{"compound": "B4 Cd3 O12 Zn3", "space_group": "#146", "method": "DFT-r2SCAN", "formation energy relative to the convex hull [meV per atom]": 28, "cohesive energy (E_coh) [eV/atom]": 5.01, "density ρ [g/cm3]": 5.06}
{"compound": "Cl6 Cr1 Y1", "space_group": "#5", "method": "r²SCAN+U+rVV10", "formation energy relative to the convex hull [meV per atom]": 33, "density ρ [g/cm3]": 2.84}
{"compound": "Ag1 Sc1 Se2", "space_group": "#19", "method": "DFT-r2SCAN", "formation energy relative to the convex hull [meV per atom]": 18, "cohesive energy (E_coh) [eV/atom]": 4.25, "density ρ [g/cm3]": 5.78, "measured": "density = 5.33 g/cm³ (orthorhombic, AgErSe2 type, X-ray density)"}
{"compound": "In1 La1 Te2", "space_group": "#38", "method": "r²SCAN+rVV10", "formation energy relative to the convex hull [meV per atom]": 0.0, "cohesive energy (E_coh) [eV/atom]": 4.30, "density ρ [g/cm3]": 6.81, "formation energy per atom including spin-orbit coupling [eV/atom]": -1.322}
{"compound": "B4 Ga8 O18", "space_group": "#8", "method": "DFT-r2SCAN", "formation energy relative to the convex hull [meV per atom]": 31, "cohesive energy (E_coh) [eV/atom]": 5.51, "density ρ [g/cm3]": 4.35}
{"compound": "C8H13Br2NO4", "space_group": "#4", "method": "r²SCAN+rVV10", "formation energy relative to the convex hull [meV per atom]": 364, "cohesive energy (E_coh) [eV/atom]": 4.24, "density ρ [g/cm3]": 2.08}
{"compound": "Cs2RbTlO3", "space_group": "C2/m", "method": "r²SCAN+rVV10", "formation energy relative to the convex hull [meV per atom]": 14, "cohesive energy (E_coh) [eV/atom]": 3.16, "density ρ [g/cm3]": 5.92, "formation energy per atom including spin-orbit coupling [eV/atom]": -1.258}
{"compound": "K2Mn(SO4)2·4H2O", "space_group": "P-1", "method": "r²SCAN+U", "formation energy relative to the convex hull [meV per atom]": 1, "density ρ [g/cm3]": 2.33, "measured": "K2Mn(SO4)2(H2O)4 (C2/m): density = 2.234 g/cm³ (single crystal, 293 K)"}